DFT results

[ab initio molecular dynamics (r2SCAN, at a learned potential's melting point)] Tm2Pd2In (space group P4/mbm): latent heat of melting from ab initio MD = 113.5 kJ/mol, relative volume change upon fusion = 5.3 %, AIMD crystal volume at the calculated melting temperature = 22.46 Å3/atom, density ρ in the molten state at the predicted melting temperature (ab initio MD) = 9.34 g/cm^3, atom-averaged self-diffusivity of the melt at the predicted melting point from first-principles molecular dynamics = 1.4 10⁻⁵ cm²/s, electronic density of states at the Fermi energy, N(EF), in the molten state at the predicted melting temperature (ab initio MD) = 0.56 per eV and atom
[r2SCAN+rVV10] amorphous Ge₂₃As₄₂Te₃₅ (at.%) (remark: a learned potential made the glass): lattice vibrational entropy at 300 K = 5.09 k_B per atom, zero-point energy = 24.6 meV per atom
[r²SCAN] Ta₁₄AuS₂ (space group R3̄, No. 148): E_above_hull = 3 meV per atom, energy of cohesion = 7.39 eV per atom, DOS at EF = 0.68 per eV per atom, bare electronic specific heat coefficient γ = 27.2 mJ/(mol K²), mass per unit volume = 15.81 g/cm^3, DFT+SOC formation energy = -0.307 eV per atom
[r2SCAN+rVV10] Ta₃S₂ (space group I4/mmm, No. 139): E_above_hull = 140 meV per atom, energy of cohesion = 6.98 eV per atom, DOS at EF = 0.36 per eV per atom, bare electronic specific heat coefficient γ = 4.20 mJ/(mol K²), mass per unit volume = 11.64 g/cm^3, DFT+SOC formation energy = -0.752 eV per atom
[PBEsol+DMFT] Pd2Co3In3 (space group P-62m), on the lattice of Pd2Au3In3: electronic specific-heat coefficient γ = 162.48 mJ/(mol K²)
[r²SCAN] BiMgRuO₆ (space group P3̄1c, No. 163): vibrational entropy at 50 K = 12.6 J/(mol K), vibrational entropy at 100 K = 40.5 J/(mol K), vibrational entropy at 200 K = 108.0 J/(mol K), vibrational entropy at 298 K = 169.2 J/(mol K), vibrational entropy at 600 K = 304.2 J/(mol K), vibrational entropy at 1000 K = 414.0 J/(mol K)
[r²SCAN] fcc Y (space group Fm-3m): E_above_hull = 87 meV per atom, energy of cohesion = 4.03 eV per atom, DOS at EF = 1.64 per eV per atom, bare electronic specific heat coefficient γ = 3.88 mJ/(mol K²), mass per unit volume = 4.45 g/cm^3 [experiment: Y (P63/mmc): cohesive energy = 424.7 kJ/mol, or 4.402 eV per atom (heat of sublimation at 298 K); Y (hexagonal, P63/mmc): density = 4475 kg/m³, or 4.475 g/cm³; Y (α, P63/mmc): Sommerfeld coefficient = 7.878 mJ/(mol K²)]
[r²SCAN] FeCo₈ (space group I4/mmm, No. 139): E_above_hull = 44 meV per atom, energy of cohesion = 4.73 eV per atom, DOS at EF = 0.72 per eV per atom, bare electronic specific heat coefficient γ = 15.21 mJ/(mol K²), mass per unit volume = 8.88 g/cm^3
[r²SCAN] copper germanide (Cu₃Ge) (space group Pm3̄m, No. 221): lowest Γ-point phonon frequency excluding acoustic modes (imaginary reported as negative) = 139.5 1/cm, average linear thermal expansion coefficient at 300 K = 18.48 ppm/K, Gruneisen gamma at 300 K = 2.450, constant-pressure heat capacity at 300 K = 100.20 J/(mol K), S(298.15 K) = 142.60 J/(mol K)
[PBEsol+DMFT] Co₄AgTi₅ (space group P4/mmm, No. 123): electronic specific-heat coefficient γ = 49.95 mJ/(mol K²)
[r2SCAN+rVV10] amorphous SiO₂–La₂O₃–TiO₂ (65.9 mol% SiO₂, 17.6 mol% La₂O₃, 16.5 mol% TiO₂) (remark: a learned potential made the glass): lattice vibrational entropy at 300 K = 2.14 k_B per atom, zero-point energy = 85.8 meV per atom
[r2SCAN+rVV10] Tl2AgCrS4 (space group C2/c): E_above_hull = 87 meV per atom, energy of cohesion = 3.44 eV per atom, DOS at EF = 0.25 per eV per atom, bare electronic specific heat coefficient γ = 4.72 mJ/(mol K²), mass per unit volume = 5.90 g/cm^3, DFT+SOC formation energy = -0.414 eV per atom